r2SCAN+DMFT at 600 K with a fixed double counting gives Mo12Fe12C5 in F-43m (double counting: fixed, bands: r2scan, kelvin: 600) a magnetic ions' share of the states at the poorer edge of the gap by DMFT, taken as 0 if there is no gap or a wide band sets it of 0.00 %. r2SCAN+rVV10 predicts that scandium arsenide (100) on top of strontium orthotitanate (001) (remark: this method failed a lab check: work of separation) has a work of separation of 1.58 J/m². r2SCAN+U predicts that rhombohedral Ba2La2NiTe2O12 in R-3 (300 K) has a lattice thermal conductivity of 2.9 W/(m K), an isotopically pure lattice thermal conductivity of 2.9 W/(m K), a lattice thermal conductivity in 100 nm grains of 2.0 W/(m K), a lattice thermal diffusivity of 1.2 mm²/s, an isochoric heat capacity of 2.41 MJ/(m³ K) and a heat capacity weighted anharmonic linewidth percent of frequency of 2.7. r²SCAN gives orthorhombic HgCr2Se3S in Imm2 a Curie temperature of 182 K, a mean field temperature of 309 K, a Curie Weiss temperature of 309 K, a magnon bandwidth of 88 meV, a spin wave stiffness of 95 meV Å² and an exchange stiffness of 1.5 pJ/m. r2SCAN+rVV10 predicts that monoclinic Tl3Pu2TiSe6 in C2/m has a net moment of 0.00 μB/atom. HSE predicts that Cs3OI in P63/mmc has a computed least direct gap of 2.94 eV. r²SCAN gives tetragonal Ba2Zn4InAl3 in P-4m2 a field gradient Vzz (Ba) of 3.50 ×10²¹ V/m², a field gradient's asymmetry (Ba) of 0.10, a quadrupole coupling size (Ba) of 20.0 MHz, a highest NQR line (Ba) of 10.0 MHz, a field gradient Vzz (In) of -7.39 ×10²¹ V/m² and a field gradient's asymmetry (In) of 0.00. MACE-MPA-0 (machine-learned potential) gives orthorhombic PdAg2O in Cmcm an energy of formation of -0.18 eV/atom. HSE06 + spin-orbit coupling predicts that conduction electrons in monoclinic Ba2SrB2S6 in C2/m has a highest power factor over relaxation time (300 K) of 6.9 ×10¹⁰ W/(m K² s), a highest power factor over relaxation time (600 K) of 19 ×10¹⁰ W/(m K² s) and a highest power factor over relaxation time (900 K) of 28 ×10¹⁰ W/(m K² s). r²SCAN gives orthorhombic Ag2AuBi in Cmcm a field gradient Vzz (Ag) of -2.54 ×10²¹ V/m², a field gradient's asymmetry (Ag) of 0.22, a field gradient Vzz (Bi) of -19.1 ×10²¹ V/m², a quadrupole coupling size (Bi) of 195 MHz and a highest NQR line (Bi) of 32.4 MHz. r2SCAN+U gives rhombohedral FeZr3F15 in R-3c a magnetisation of 0.26 T. optPBE-vdW predicts that a (100) slab of monoclinic Pd8AgZn2 in C2/m (13.1 Å thick) (remark: doubtful: it includes the strain energy of another functional's geometry) has a surface energy of 1.54 J/m2. GGA-PBEsol gives orthorhombic Pb3CdTe4 in Cmmm a lattice constant a of 8.936 Å, a lattice constant b of 12.68 Å and a lattice constant c of 4.482 Å. r2SCAN+U+rVV10 gives monoclinic KCo2ScCl8 in C2/m a volume of 26.1 Å³/atom. r2SCAN+U+rVV10 predicts that a (100) slab of tetragonal Cs3CoCl5 in I4/mcm (outermost layer Cs, subsurface 2 Cl, from the bulk band edges) has a surface electron affinity of 2.49 eV. HSE03 predicts that trigonal Hf2Nb4CN5 in P3m1 has a density of states within about 0.4 eV of the Fermi level of 0.262 states/eV per atom. r²SCAN predicts that monoclinic CuMoO3F2 in P21/m (300 K) has a lattice thermal conductivity (a) of 3.6 W/(m K), a lattice thermal conductivity (b) of 2.1 W/(m K) and a lattice thermal conductivity (c) of 4.0 W/(m K). r²SCAN gives orthorhombic Ca3GeO4Cl2 in Pnma (300 K) a lattice thermal conductivity within one 100 nm grain (a) of 0.88 W/(m K), a lattice thermal conductivity within one 100 nm grain (b) of 1.5 W/(m K) and a lattice thermal conductivity within one 100 nm grain (c) of 1.2 W/(m K). r2SCAN+rVV10 gives Rb4Ce3ScS8 in R-3m an energy above hull of 24 meV/atom, a cohesive energy of 4.90 eV/atom and a density of 3.91 g/cm³. GGA-PBEsol gives tetragonal Cd2OSe in I-42d (4 GPa) a volume of 20.4 Å³/atom. r²SCAN predicts that tetragonal Sc2CoIn in P4/mmm has an interband ε2 (0.5 eV) of 28, an interband ε2 (0.75 eV) of 27, an interband ε2 (1 eV) of 15, an interband ε2 (1.25 eV) of 14, an interband ε2 (1.5 eV) of 15 and an interband ε2 (2 eV) of 15. r2SCAN+rVV10 predicts that orthorhombic La3GeSe2 in Immm has a resistivity times mean free path along worst axis of 31.7 ×10⁻¹⁶ Ω m². r²SCAN predicts that trigonal TiNb3Ga2C2 in P3m1 has a mean Bader charge (Ti) of 1.52 e, a mean Bader charge (Nb) of 1.26 e, a mean Bader charge (Ga) of -0.74 e and a mean Bader charge (C) of -1.91 e. r2SCAN+rVV10 gives Fm-3m BaO(100) on Immm RbO(011) a work of separation of 0.356 J/m², a shortest distance across of 2.91 Å and an interface dipole of 0.924 eV.